When a dilute Pd solute in Sr3Al2Ge2 [Immm] is calculated with r2SCAN (remark: it replaces Al), the ΔH$_{soln}$ (at solute saturation) is 0.68 eV and the volume difference relative to the pure host is 0.1 Å³ per solute atom. When a dilute B-for-Si substitution in monoclinic GeSiTi [No. 15] is calculated with r2SCAN, the ΔH$_{soln}$ (at solute saturation) is 2.63 eV and the volume difference relative to the pure host is -5.9 Å³ per solute atom. We ran r2SCAN on a dilute Si solute in Cu7Ag [Fm-3m] (remark: it replaces Ag) and found that its ΔH$_{soln}$ (at solute saturation) is -0.37 eV and its volume difference relative to the pure host is -5.9 Å³ per solute atom.